Zr on La's site next to a vacancy of La in hexagonal La2O3 [P-3m1] was studied in HSE06 (remark: the host may rearrange around Zr_La–v_La(-4); Zr_La–v_La(-4) may not be converged; shallow levels aren't counted), where its minimum stable charge equals -4 e.
an In1 Pd2 Sr5(101) slab [I4/mcm] (terminated by half a plane of Sr, with Sr and Pd beneath) was studied in r2SCAN, where its E_vac − E_F equals 2.42 eV.
KNa2HfCl8 [P2/m] was studied in r2SCAN+rVV10, where its volume equals 26.9 Å³/atom.
The silicon vacancy (V(Si)) in Cu1 Se7 Si1 Tb3 [P6_3] was studied in r2SCAN with HSE06 band edges (remark: further charges may be stable), where its unpaired-electron count n_unp at a net charge of +1 equals 1, its unpaired-electron count n_unp at a net charge of 0 equals 0.00, its unpaired-electron count n_unp at a net charge of -2 equals 0.00 and its unpaired-electron count n_unp at a net charge of -4 equals 0.00.
Within r2SCAN+rVV10, KTlZnI4 [P21/m] is found to have a Zn-site V_zz of 0.84 ×10²¹ V/m², an electric field gradient asymmetry η at the zinc nucleus of 0.55, a Zn NQCC (absolute value) of 2.48 MHz and a highest-frequency Zn NQR line of 0.706 MHz.
Within r2SCAN, In2 Ir2 Ru1 Sn1 Y3 [Amm2] is found to have a Re ε_r at 633 nm wavelength of -1.1 and an imaginary permittivity ε″ at 633 nm of 16.
Within LDA, As1 In4 N2 Sb1 [Pmm2] is found to have an electronic density of states near the Fermi level (within about 0.2 eV) of 0.221 states/eV per atom.
Within r2SCAN+rVV10, the (001) surface of CuAu6Al2 [Fmmm] is found to have a surface formation energy of 1.31 J/m².